DFT results

Formula & Symmetry & Functional & Result \\
\hline
PtCuGa2 & I-4m2 & DFT (LDA) & unit cell volume (Z = 2) 108.4 Å³; volume per atom 13.55 Å³ \\
hexagonal close-packed Pt & - & MACE-MPA-0 (machine-learned potential) & unit cell volume (2 atoms) 31.75 Å³ \\
La2NiCoO6 & R-3 & DFT-HSE06 & unit cell volume (hexagonal axes, 30 atoms) 339.9 Å³; volume per atom 11.33 Å³ \\
8H-ZnS & - & Stillinger-Weber (force field) & unit cell volume 316.0 Å³; number of atoms in the cell 16 \\
SiGe & P3m1 & GFN1-xTB (tight binding) & unit cell volume 184.7 Å³; number of formula units Z 4 \\
HgTi3O7 & Cc & DFT-HSE06 & unit cell volume (Z = 8) 986.5 Å³ \\
ZrMoCr2C2 & P4mm & r²SCAN+rVV10 & unit cell volume 70.36 Å³; number of atoms in the cell 6 \\
Au3Cu2 & C2/m & EAM (force field) & unit cell volume 145.4 Å³; number of formula units Z 2; volume per atom 14.54 Å³ \\
PbMgSSe & P4/mmm & PET-OMat-S (machine-learned potential) & unit cell volume 98.41 Å³; number of atoms in the cell 4; volume per atom 24.60 Å³ \\
wurtzite InP & - & DFT-PBEsol & unit cell volume (Z = 2) 101.2 Å³ \\
NaBiTi2O6 & Fm-3m & SevenNet-l3i5 (machine-learned potential) & unit cell volume (Z = 4) 471.9 Å³; volume per atom 11.80 Å³ \\
Cu6SnWSe8 & F-43m & DFT-r2SCAN & unit cell volume (64 atoms) 1441 Å³ \\
Ni5Ga2Ge & I4/mmm & DFT-r2SCAN & unit cell volume 184.2 Å³; number of atoms in the cell 16 \\
Sc3Bi2S & Immm & DFT (LDA) & unit cell volume (12 atoms) 267.5 Å³ \\
Hf2V3Mn & R-3m & optPBE-vdW & unit cell volume (hexagonal axes, Z = 3) 282.9 Å³ \\
NbMoS4 & Pm & optB86b-vdW & unit cell volume (6 atoms) 110.3 Å³; volume per atom 18.38 Å³ \\
Ca4LaY3Ir4Zn4 & C2 & DFT-PBEsol & unit cell volume 721.6 Å³; number of formula units Z 2 \\
V6BC3 & Amm2 & r²SCAN+rVV10+SOC & unit cell volume 184.3 Å³; number of atoms in the cell 20; volume per atom 9.213 Å³ \\
InGaAl2P4 & Cm & MACE-MPA-0 (machine-learned potential) & unit cell volume 355.0 Å³; number of atoms in the cell 16; volume per atom 22.19 Å³ \\
Zr2PtPd3Si4 & P-4m2 & PET-OMat-S (machine-learned potential) & unit cell volume 162.4 Å³; number of formula units Z 1 \\
Rb2PoI6 & I4/m & r²SCAN0+SOC & unit cell volume 824.9 Å³; number of formula units Z 2 \\
PdSi & Fm-3m & PET-OMAD-S (machine-learned potential) & unit cell volume (Z = 4) 123.4 Å³; volume per atom 15.43 Å³ \\
Fe7Ni & Im-3m & DFT-HSE06 & unit cell volume (16 atoms) 193.2 Å³ \\
Zr3Au2 & I4/mmm & r²SCAN+SOC & unit cell volume (Z = 2) 205.6 Å³ \\
Co4PtPd2Ni3 & P4mm & MACE-MPA-0 (machine-learned potential) & unit cell volume (Z = 1) 125.1 Å³ \\
cubic CsPbBr3 & Pm-3m & DFT-HSE06 & unit cell volume 211.8 Å³; number of atoms in the cell 5 \\
LiPd2In & Fm-3m & HISS & unit cell volume (Z = 4) 249.8 Å³; volume per atom 15.61 Å³ \\
ordered CaCd1.5Zn0.5 & R-3m & DFT-r2SCAN & unit cell volume (hexagonal axes) 427.3 Å³; number of atoms in the cell 18 \\
FeCoP & Pnma & DFT-r2SCAN & unit cell volume 129.1 Å³; number of atoms in the cell 12; volume per atom 10.76 Å³ \\
Sc4Si7 & Pmm2 & DFT-PBEsol & unit cell volume 180.7 Å³; number of atoms in the cell 11 \\
wurtzite AlSb & - & DFT (LDA) & unit cell volume 115.2 Å³; number of formula units Z 2 \\
FeCo4 & I4/m & DFT-r2SCAN & unit cell volume 111.3 Å³; number of formula units Z 2 \\